Computed values

Formula  Space group  Case  Theory  Remark  Result  experiment
PuTa$_{6}$Cl$_{18}$  #148  -  r2SCAN+U  -  ΔE$_{f}$ -1.68 eV atom⁻¹  -
Na$_{5}$LuMo$_{4}$O$_{16}$  #88  -  DFT-r2SCAN  -  in-plane (ab) hole effective mass 12 m0; hole effective mass along c 14 m0  -
C$_{10}$H$_{9}$NO$_{5}$S  #2  -  r2SCAN+rVV10  -  N-site V$_{zz}$ -9.85 ×10²¹ V/m²; η$_{Q}$(N) 0.17; unsigned quadrupole coupling constant (QCC) of N 4.87 MHz; highest NQR transition frequency for N 3.86 MHz; S-site V$_{zz}$ 5.81 ×10²¹ V/m²; η$_{Q}$(S) 0.19  -
tetragonal TaO$_{2}$(100) on orthorhombic Cu$_{2}$SnTe$_{3}$(101)  -  -  r2SCAN+rVV10  -  interface separation energy 0.44 J m⁻²; shortest distance across the interface 2.14 angstrom; ΔΦ (TaO$_{2}$ relative to Cu$_{2}$SnTe$_{3}$) 0.21 eV  -
Ba$_{3}$P$_{3}$O$_{10}$Cl  #29  on the r2SCAN structure  HLE17  -  calculated E$_{g}$ 6.80 eV  -
CaNiF$_{5}$  #14  -  r2SCAN+U shifted to the HSE06 gap  -  long-wavelength limit of the optical refractive index n$_{∞}$ 1.56; electronic part of the relative permittivity (ε$_{el}$) 2.44; real refractive index (589 nm) 1.59; long-wavelength Δn 0.110; birefringence (λ = 589 nm) 0.124; Abbe no. 29  -
TiCoAl2  P4/mmm  -  DFT-r2SCAN  -  unsigned quadrupole coupling constant (QCC) of Co 19.9 MHz; highest NQR transition frequency for Co 4.25 MHz; Al-site V$_{zz}$ -0.92 ×10²¹ V/m²; η$_{Q}$(Al) 0.01; unsigned quadrupole coupling constant (QCC) of Al 3.25 MHz; highest NQR transition frequency for Al 0.976 MHz  -
Sc$_{3}$Zr$_{3}$In$_{2}$  #47  -  DFT-r2SCAN  -  Sc-3d N(E$_{F}$) per eV per Sc atom 0.69; Zr-4d N(E$_{F}$) per eV per Zr atom 0.95; In-5s N(E$_{F}$) per eV per In atom 0.008; In-5p N(E$_{F}$) per eV per In atom 0.16  -
orthorhombic Fe$_{3}$C(110) contact to trigonal SrMg$_{2}$As$_{2}$(10$\bar{1}$1)  -  -  r2SCAN+rVV10 with HSE06 band edges  this method failed a lab check: a barrier's change between two metals on one substrate  E$_{c}$ − E$_{F}$ at the interface 0.673 eV; E$_{F}$ − E$_{v}$ at the interface 1.18 eV  -
OsPS  P21/c  -  DFT-HSE06  -  calculated E$_{g}$ 1.68 eV  -
AlZn3  R-3m  -3% biaxial strain in the (0001) plane  DFT-r2SCAN  -  mean density of states in a window of roughly ±0.2 eV centred on E$_{F}$ 0.279 states/eV per atom; average v$_{F}$ 14.10 10⁵ m/s  -
Sr$_{3}$Ni$_{2}$Sn$_{3}$  #12  -  DFT-r2SCAN  -  CIELAB lightness 75; a* value 3; colour coordinate b* 9; C* 10  -
GeSi$_{64}$  #215  -  DFT-r2SCAN  -  ΔE$_{f}$ 0.07 eV atom⁻¹  -
Fr$_{2}$KLaBr$_{6}$  #225  -  r2SCAN+rVV10  -  electron DOS mass m$_{de}$ 15 m0; conduction band effective density of states N$_{c}$ at 300 K 1.5e+21 cm^-3; spacing of the two lowest CBs 0.00 eV; hole effective mass 2.4 m0; DOS effective mass m*$_{DOS}$ (holes) 8.9 m0; effective density of states at the valence band edge at 300 K 6.7e+20 cm^-3  -
Mg$_{2}$CrRh$_{5}$B$_{2}$  #127  (110) facet, terminated by 2 Cr over MgRh$_{2}$  DFT-r2SCAN  -  vacuum work function 4.00 eV  -
CaZnBi$_{2}$  #139  -  r2SCAN+rVV10  -  shear modulus 20.0 GPa; modulus of elasticity in tension 51.7 GPa; Poisson's ratio σ 0.29; ρ 8.02 g/cm3; bulk modulus 38.4 GPa; elastic anisotropy index Aᵁ 1.0  -
AgGeSbO$_{5}$  #15  V$_{\mathrm{O}}$ defect, site 4e at 0 0.08 0.25  DD-RSH-CAM  -  (-/0) level relative to the valence band maximum 3.33 eV; (2-/-) level relative to the valence band maximum 3.59 eV  -
In$_{2}$Ge$_{2}$O$_{7}$  #227  N$_{\mathrm{O}}$ defect, site 8a at 0.12 0.12 0.12  r2SCAN with HSE06 band edges  further charges may be stable  (-/0) level relative to the valence band maximum 0.86 eV; (-/0) level's depth below the conduction band minimum 2.22 eV  -
Er$_{5}$Ir$_{4}$Si$_{10}$  #127  -  DFT-r2SCAN  -  intraband plasma frequency 2.91 eV; root mean square (RMS) electron velocity on the Fermi surface 4.03 ×10⁵ m/s; resistivity–mean free path product (ρλ) 25.1 ×10⁻¹⁶ Ω m²; plasma frequency along the direction where it is lowest 1.98 eV; maximum plasma frequency 4.18 eV; best-axis ρλ 13.0 ×10⁻¹⁶ Ω m²  -
TcOCl2  C2/m  -  r2SCAN+rVV10  -  average volume of technetium atoms by Bader partitioning 11.7 Å3; average volume of oxygen atoms by Bader partitioning 12.6 Å3; average volume of chlorine atoms by Bader partitioning 25.0 Å3  -
Fe$_{4}$PtNi  #191  +1% biaxial strain in the (0001) plane  DFT-PBEsol  doubtful  magnetocrystalline anisotropy energy (positive for an easy axis) -0.346 meV per atom; MAE per unit volume (positive for easy-axis anisotropy) -4.769 MJ/m³  -
BaAg2HfSe4  I222  (010) surface, 11.4 Å film  sX-LDA  -  calculated direct gap E$_{g}$,dir 2.043 eV  -
BaFeF4  Cmc21  -  r2SCAN+U  -  constant-volume specific heat capacity at 298 K 0.499 J/(g K)  -
Lu$_{3}$Al$_{5}$O$_{12}$  #230  -  DFT-HSE06  -  calculated minimum direct energy gap 6.66 eV  optical gap = 7.5 eV (garnet, Ce3+-activated phosphor host)